At the r2SCAN+rVV10 level, CaGeTe₂ [P4/mmm] shows a unit cell volume of 117.5 Å³, a number of atoms in the cell of 4 and a volume per atom of 29.37 Å³.
According to r2SCAN meta-GGA, the Tc-Mn-Ga compound Tc₃Mn₄Ga₂ [P-1] has a unit cell volume of 251.1 Å³ and a number of formula units Z of 2.
At the DFT (PBE) level, the sodium sulfide NaS₃ [C2/c] shows a unit cell volume of 943.0 Å³ and a number of atoms in the cell of 32.
At the r2SCAN+D3(BJ) level, the lithium beryllium arsenide LiBeAs [P6₃/mmc] shows a unit cell volume (6 atoms) of 91.39 Å³.
At the r2SCAN+rVV10 level, Ga₄TeSe₃ [P6₃mc] shows a unit cell volume of 415.2 Å³ and a number of formula units Z of 2.
At the r2SCAN+U level, Li4Ba7Co4O17 [P-43m] shows a unit cell volume of 547.2 Å³ and a number of atoms in the cell of 32.
At the r2SCAN+SOC level, RuCu4 [I4/mmm] shows a unit cell volume (Z = 2) of 119.5 Å³ and a volume per atom of 11.95 Å³.
According to r2SCAN meta-GGA, Na2Zn2Si2O7 [Ama2] has a unit cell volume of 638.6 Å³ and a number of formula units Z of 4.
According to DFT (PBEsol), the Hf-Rh-Pd-Zn compound HfRhPdZn [I-4m2] has a unit cell volume (8 atoms) of 121.6 Å³.
According to MS-PBEl, the beryllium niobium oxide Be₅NbO₆ [C2/m] has a unit cell volume of 191.0 Å³, a number of formula units Z of 2 and a volume per atom of 7.959 Å³.
At the GFN1-xTB (tight binding) level, the Pt-Ag compound Pt₇Ag [Fm-3m] shows a unit cell volume of 552.0 Å³ and a number of atoms in the cell of 32.
At the DFT (PBEsol) level, the zirconium titanium nitride ZrTiN₂ [P-6] shows a unit cell volume (12 atoms) of 138.6 Å³ and a volume per atom of 11.55 Å³.